{"compound": "BaPdO2", "space_group": "P4/mmm", "method": "DFT-HSE06", "calculated VBM–CBM gap [eV]": 0.00}
{"compound": "aluminum nitride", "space_group": "F-43m, no. 216", "system": "biaxially strained by +2% in the (001) plane", "method": "GW (G0W0@PBE)", "calculated VBM–CBM gap [eV]": 4.39, "expt.": "unstrained AlN (zinc blende, F-43m): band gap 5.34 eV (indirect)"}
{"compound": "beta-GeO8P2Sr", "system": "ε_biax = +2.4% in the (001) plane, all other strains zero", "method": "GLLB-SC", "calculated VBM–CBM gap [eV]": 6.76}
{"compound": "Br6LuNaRb2", "space_group": "Fm-3m, no. 225", "method": "DFT-HSE06", "calculated VBM–CBM gap [eV]": 5.41}
{"compound": "LaMoN3", "space_group": "P21/m, no. 11", "system": "ε_biax = +2% in the (001) plane, all other strains zero", "method": "DFT-HSE06", "calculated VBM–CBM gap [eV]": 2.33}
{"compound": "CeLa3S8Tl4", "space_group": "R-3m, no. 166", "method": "r2SCAN+rVV10", "calculated VBM–CBM gap [eV]": 0.92}
{"compound": "Mg2Ag3In", "space_group": "P-3m1", "system": "(10-10) surface, 8.1 Å film", "method": "DFT-HSE06", "calculated VBM–CBM gap [eV]": 0.00}
{"compound": "GdVO4", "space_group": "I41/amd", "method": "DFT-HSE06", "calculated VBM–CBM gap [eV]": 4.46}